{"formula": "zirconium platinum tin germanide Zr2Pt2SnGe", "sg": "Pm, monoclinic", "xc": "r2SCAN meta-GGA", "elastic modulus c11 [GPa]": 255, "elastic modulus c12 [GPa]": 98.9, "elastic modulus c13 [GPa]": 98.2, "elastic modulus c22 [GPa]": 247, "elastic modulus c23 [GPa]": 106, "elastic modulus c33 [GPa]": 247}
{"formula": "thallium cobalt bromide Tl2CoBr4", "sg": "P21/m, monoclinic", "xc": "r2SCAN+U+rVV10", "elastic modulus c44 [GPa]": 6.2, "elastic modulus c55 [GPa]": 9.1, "elastic modulus c66 [GPa]": 1.4, "elastic modulus c15 [GPa]": -5.9, "elastic modulus c25 [GPa]": 0.7, "elastic modulus c35 [GPa]": 4.8}
{"formula": "Sr2AgFe2N3", "sg": "C2/c", "xc": "r2SCAN meta-GGA", "elastic modulus c44 [GPa]": 45.3, "elastic modulus c55 [GPa]": 55.6, "elastic modulus c66 [GPa]": 44.7, "elastic modulus c15 [GPa]": -0.8, "elastic modulus c25 [GPa]": 5.3, "elastic modulus c35 [GPa]": -3.5}
{"formula": "intermetallic Mg6RhIr", "sg": "Pmm2, orthorhombic", "xc": "r2SCAN meta-GGA", "elastic modulus c44 [GPa]": 10.9, "elastic modulus c55 [GPa]": 32.3, "elastic modulus c66 [GPa]": 27.3}
{"formula": "beta-B3Si", "xc": "r2SCAN meta-GGA", "elastic modulus c44 [GPa]": 122, "elastic modulus c55 [GPa]": 143, "elastic modulus c66 [GPa]": 136}
{"formula": "CaCo2GeN", "sg": "Cmcm, orthorhombic", "xc": "r2SCAN meta-GGA", "elastic modulus c11 [GPa]": 187, "elastic modulus c12 [GPa]": 76.2, "elastic modulus c13 [GPa]": 88.0, "elastic modulus c22 [GPa]": 253, "elastic modulus c23 [GPa]": 63.1, "elastic modulus c33 [GPa]": 230}
{"formula": "NSi3Ti5", "sg": "P63/mcm, hexagonal", "xc": "r2SCAN meta-GGA", "elastic modulus c11 [GPa]": 359, "elastic modulus c12 [GPa]": 96.6, "elastic modulus c13 [GPa]": 77.6, "elastic modulus c33 [GPa]": 326, "elastic modulus c44 [GPa]": 128}
{"formula": "intermetallic Ni2RhBi4", "sg": "C2/m, monoclinic", "xc": "r2SCAN meta-GGA", "elastic modulus c44 [GPa]": 40.8, "elastic modulus c55 [GPa]": 35.3, "elastic modulus c66 [GPa]": 46.3, "elastic modulus c15 [GPa]": -10.0, "elastic modulus c25 [GPa]": 0.0, "elastic modulus c35 [GPa]": 9.9}
{"formula": "TiP-type HfP", "sg": "P63/mmc, hexagonal", "xc": "r2SCAN meta-GGA", "elastic modulus c11 [GPa]": 232, "elastic modulus c12 [GPa]": 103, "elastic modulus c13 [GPa]": 108, "elastic modulus c33 [GPa]": 275, "elastic modulus c44 [GPa]": 138}
{"formula": "Ba2Gd2O13Si4", "sg": "C2/c, monoclinic", "xc": "r2SCAN meta-GGA", "elastic modulus c44 [GPa]": 66.5, "elastic modulus c55 [GPa]": 48.7, "elastic modulus c66 [GPa]": 49.4, "elastic modulus c15 [GPa]": -19.8, "elastic modulus c25 [GPa]": -2.7, "elastic modulus c35 [GPa]": -11.8}
{"formula": "Sb3Se6Sr", "sg": "P21/m, monoclinic", "xc": "r2SCAN+rVV10", "elastic modulus c44 [GPa]": 13.1, "elastic modulus c55 [GPa]": 6.2, "elastic modulus c66 [GPa]": 21.0, "elastic modulus c15 [GPa]": 3.1, "elastic modulus c25 [GPa]": 3.7, "elastic modulus c35 [GPa]": -2.7}
{"formula": "copper indium telluride Cu2InTe3", "sg": "Cc, monoclinic", "xc": "r2SCAN+rVV10", "elastic modulus c44 [GPa]": 13.6, "elastic modulus c55 [GPa]": 15.7, "elastic modulus c66 [GPa]": 20.2, "elastic modulus c15 [GPa]": 7.0, "elastic modulus c25 [GPa]": -6.8, "elastic modulus c35 [GPa]": 1.3}
{"formula": "Bi6O5F8", "sg": "P1", "xc": "r2SCAN meta-GGA", "elastic modulus c45 [GPa]": -3.6, "elastic modulus c46 [GPa]": -1.2, "elastic modulus c56 [GPa]": -0.9}
{"formula": "intermetallic ZrRh2Zn", "sg": "Fm-3m, cubic", "xc": "r2SCAN meta-GGA", "elastic modulus c11 [GPa]": 263, "elastic modulus c12 [GPa]": 156, "elastic modulus c44 [GPa]": 88.7}
{"formula": "La6GaAl", "sg": "I4/mmm", "xc": "r2SCAN meta-GGA", "elastic modulus c11 [GPa]": 52.7, "elastic modulus c12 [GPa]": 23.6, "elastic modulus c13 [GPa]": 29.4, "elastic modulus c33 [GPa]": 37.8, "elastic modulus c44 [GPa]": 33.7, "elastic modulus c66 [GPa]": 13.9}
{"formula": "cesium lead oxide Cs4PbO4", "sg": "P21/c, monoclinic", "xc": "r2SCAN+rVV10", "elastic modulus c44 [GPa]": 7.7, "elastic modulus c55 [GPa]": 12.1, "elastic modulus c66 [GPa]": 4.7, "elastic modulus c15 [GPa]": -1.7, "elastic modulus c25 [GPa]": -0.4, "elastic modulus c35 [GPa]": -0.2}
{"formula": "V3GeN", "sg": "Cmcm", "xc": "r2SCAN meta-GGA", "elastic modulus c44 [GPa]": 41.2, "elastic modulus c55 [GPa]": 122, "elastic modulus c66 [GPa]": 152}
{"formula": "platinum tin oxide Pt2SnO6", "sg": "C2/m, monoclinic", "xc": "r2SCAN+rVV10", "elastic modulus c11 [GPa]": 155, "elastic modulus c12 [GPa]": 74.9, "elastic modulus c13 [GPa]": 105, "elastic modulus c22 [GPa]": 392, "elastic modulus c23 [GPa]": 59.9, "elastic modulus c33 [GPa]": 144}
{"formula": "C9H12Cu2N8O3", "sg": "P-1, triclinic", "xc": "r2SCAN+rVV10", "elastic modulus c44 [GPa]": 10.4, "elastic modulus c55 [GPa]": 10.2, "elastic modulus c66 [GPa]": 10.8, "elastic modulus c14 [GPa]": -0.6, "elastic modulus c15 [GPa]": -6.7, "elastic modulus c16 [GPa]": -0.7}
{"formula": "BaFeMn2O9Si2", "sg": "C2, monoclinic", "xc": "r2SCAN+U", "elastic modulus c11 [GPa]": 128, "elastic modulus c12 [GPa]": 65.9, "elastic modulus c13 [GPa]": 65.4, "elastic modulus c22 [GPa]": 243, "elastic modulus c23 [GPa]": 90.3, "elastic modulus c33 [GPa]": 255}
{"formula": "lithium platinum oxide Li2PtO3", "sg": "C2/m, monoclinic", "xc": "r2SCAN meta-GGA", "elastic modulus c46 [GPa]": -12.6}
{"formula": "gadolinium copper oxide GdCuO3", "sg": "Pnma, orthorhombic", "xc": "r2SCAN meta-GGA", "elastic modulus c11 [GPa]": 137, "elastic modulus c12 [GPa]": 135, "elastic modulus c13 [GPa]": 76.5, "elastic modulus c22 [GPa]": 314, "elastic modulus c23 [GPa]": 115, "elastic modulus c33 [GPa]": 209}
{"formula": "intermetallic Eu5Rh2", "sg": "C2/c, monoclinic", "xc": "r2SCAN meta-GGA", "elastic modulus c11 [GPa]": 54.3, "elastic modulus c12 [GPa]": 23.1, "elastic modulus c13 [GPa]": 27.1, "elastic modulus c22 [GPa]": 47.6, "elastic modulus c23 [GPa]": 28.6, "elastic modulus c33 [GPa]": 60.0}
{"formula": "intermetallic SrCa2", "sg": "Immm, orthorhombic", "xc": "r2SCAN meta-GGA", "elastic modulus c11 [GPa]": 29.5, "elastic modulus c12 [GPa]": 14.3, "elastic modulus c13 [GPa]": 2.8, "elastic modulus c22 [GPa]": 19.8, "elastic modulus c23 [GPa]": 13.5, "elastic modulus c33 [GPa]": 29.8}